Computed values

With r²SCAN+rVV10, we obtain for rhombohedral IrTe6Cl3 (space group R-3c) a S_vib(50 K) of 69 J/(mol K), a S_vib(100 K) of 173 J/(mol K), a S_vib(200 K) of 321 J/(mol K), a S_vib(298 K) of 416 J/(mol K), a S_vib(600 K) of 587 J/(mol K) and a S_vib(1000 K) of 714 J/(mol K). Calculations on cubic Co2Pd2O7 (space group Fd-3m) with r²SCAN+U yield a S_vib(50 K) of 9 J/(mol K), a S_vib(100 K) of 41 J/(mol K), a S_vib(200 K) of 122 J/(mol K), a S_vib(298 K) of 196 J/(mol K), a S_vib(600 K) of 359 J/(mol K) and a S_vib(1000 K) of 492 J/(mol K). Calculations on orthorhombic CoFeO(PO4) (space group Pnma) with r²SCAN+U yield a S_vib(50 K) of 6.4 J/(mol K), a S_vib(100 K) of 29.6 J/(mol K), a S_vib(200 K) of 84.8 J/(mol K), a S_vib(298 K) of 134.4 J/(mol K), a S_vib(600 K) of 245.6 J/(mol K) and a S_vib(1000 K) of 339.2 J/(mol K). With DFT (r2SCAN), we obtain for orthorhombic ZrTiN (space group Pmmn) a S_vib(50 K) of 3.3 J/(mol K), a S_vib(100 K) of 15.3 J/(mol K), a S_vib(200 K) of 42.0 J/(mol K), a S_vib(298 K) of 64.2 J/(mol K), a S_vib(600 K) of 110.4 J/(mol K) and a S_vib(1000 K) of 147.3 J/(mol K).